First-principles data

HfThON2 [Pnma, No. 62]; DFT-r2SCAN; density 10.92 g/cm³; energy above competing phases 62 meV/atom; cohesive energy 7.47 eV/atom
vanadium tin selenide (V3Sn2Se2) [R-3m, No. 166], no spin; DFT-r2SCAN; density 6.94 g/cm³; cohesive energy 4.02 eV/atom; states at Fermi level 0.562 per eV per atom
lithium iron hydroxyphosphate [P-1, No. 2]; DFT-r2SCAN; density 3.32 g/cm³; energy above competing phases -11 meV/atom; cohesive energy 4.97 eV/atom; vs measured: density 3.3 g/cm³ (tavorite)
Heusler InCu2Y [Fm-3m, No. 225]; DFT-r2SCAN; density 7.66 g/cm³; energy above competing phases 42 meV/atom; cohesive energy 3.94 eV/atom; states at Fermi level 0.33 per eV per atom
CoSr2O3Br [P4/nmm, No. 129]; DFT-PBE; density 4.75 g/cm³; energy above competing phases 31 meV/atom; cohesive energy 4.74 eV/atom
Ra2SrHf3O9 [P63/mmc]; DFT-r2SCAN; density 8.84 g/cm³; energy above competing phases 78 meV/atom; cohesive energy 6.81 eV/atom
vanadium beryllium boride (V2Be3B) [P63/mmc, No. 194]; DFT-r2SCAN; density 4.35 g/cm³; energy above competing phases 105 meV/atom; cohesive energy 4.84 eV/atom; states at Fermi level 0.47 per eV per atom
CuAs2O4 [P42/mbc]; DFT-r2SCAN; density 4.41 g/cm³; energy above competing phases -6 meV/atom; cohesive energy 4.13 eV/atom; vs measured: density 4.49 g/cm³ (trippkeite, single crystal)
Sc-Bi compound Sc2Bi [I4/mmm, No. 139]; DFT-PBE; density 6.65 g/cm³; energy above competing phases 39 meV/atom; cohesive energy 4.11 eV/atom; states at Fermi level 1.41 per eV per atom
sodium silver zinc fluoride (NaAgZn2F6) [Fm-3m, No. 225]; DFT-r2SCAN; density 4.94 g/cm³; energy above competing phases 55 meV/atom; cohesive energy 3.56 eV/atom
sodium praseodymium manganese oxide (NaPrMn2O6) [I4/mmm, No. 139]; DFT-r2SCAN; density 5.85 g/cm³
Ba3Zn2As4 [C2/m]; DFT-r2SCAN; density 5.52 g/cm³; energy above competing phases 5 meV/atom; cohesive energy 3.33 eV/atom; states at Fermi level 0.09 per eV per atom
Ba5Hf3Sb2O15 [Cmcm]; DFT-r2SCAN; density 7.57 g/cm³; energy above competing phases 33 meV/atom; cohesive energy 6.15 eV/atom
PaO2Cl [Cmcm, No. 63]; r²SCAN+rVV10; density 6.35 g/cm³; cohesive energy 6.88 eV/atom
yttrium ruthenium phosphide (YRu2P2) [I4/mmm, No. 139]; DFT-r2SCAN; density 7.52 g/cm³; energy above competing phases -24 meV/atom; cohesive energy 5.83 eV/atom; states at Fermi level 0.38 per eV per atom
La3Mg2Sb3O14 [Cm]; DFT-r2SCAN; density 6.06 g/cm³; energy above competing phases -28 meV/atom; cohesive energy 5.53 eV/atom
Eu2PO3N [P21/m, No. 11]; r²SCAN+rVV10; density 6.85 g/cm³; energy above competing phases 85 meV/atom; cohesive energy 5.67 eV/atom
magnesium iron tin oxide (Mg2FeSnO6) [R3, No. 146]; r²SCAN+U; density 4.98 g/cm³; energy above competing phases 71 meV/atom
AlB3O6 [I212121]; DFT-PBE; density 1.38 g/cm³; energy above competing phases 48 meV/atom; cohesive energy 6.59 eV/atom
hafnium tungsten carbide (HfWC) [P3m1, No. 156]; DFT-PBEsol; density 15.04 g/cm³; mean distance to the nearest neighbour 2.171 Å; lattice constant a 3.093 Å; lattice constant c 4.989 Å; mean distance from the W site to its 3 nearest neighbours 2.139 Å
sodium cadmium oxide (Na2CdO2) [Pnc2, No. 30]; DFT-r2SCAN; density 4.44 g/cm³; energy above competing phases 6 meV/atom
C5H3N2Cl5 [P1, No. 1]; r²SCAN+D4; density 1.89 g/cm³
bismuth antimonide [Cmc21, No. 36], no spin; r²SCAN+D4; density 8.10 g/cm³; states at Fermi level 0.10 per eV per atom; vs measured: BiSb (R-3m): density 8.392 g/cm³ (284.15 K, specific gravity of Bi-Sb alloy)
ReTaBaNaO6 [F-43m, No. 216]; DFT-r2SCAN; density 8.11 g/cm³; cohesive energy 6.15 eV/atom; states at Fermi level 0.063 per eV per atom
nickel metavanadate [C2/c, No. 15]; r²SCAN+U; density 3.61 g/cm³
lithium tantalate [Pnma, No. 62]; DFT-r2SCAN; density 7.73 g/cm³; energy above competing phases 111 meV/atom; cohesive energy 6.45 eV/atom; vs measured: LiTaO3 (R3c): density 7450 kg/m³ (single crystal, trigonal 3m)
CsAu2P [R-3m]; r²SCAN+rVV10; density 6.90 g/cm³; cohesive energy 3.43 eV/atom
TlInP2Se6 [P-1]; DFT-r2SCAN; density 5.03 g/cm³; energy above competing phases -11 meV/atom; cohesive energy 3.02 eV/atom
antiperovskite AlLa3N; DFT-r2SCAN; density 5.73 g/cm³; cohesive energy 4.92 eV/atom; states at Fermi level 0.46 per eV per atom
metaarsenous acid [P21/c, No. 14]; r²SCAN+D4; density 3.66 g/cm³; energy above competing phases 32 meV/atom
vanadium(III) bromide [Ama2, No. 40]; r²SCAN+U+rVV10; density 4.55 g/cm³; energy above competing phases 62 meV/atom; vs measured: VBr3 (R-3): density 4.2 g/cm³ (293 K, pyknometry)
Ru-Ir-Zn compound RuIrZn2 [Fm-3m, No. 225]; DFT-r2SCAN; density 13.04 g/cm³; cohesive energy 4.12 eV/atom; states at Fermi level 1.09 per eV per atom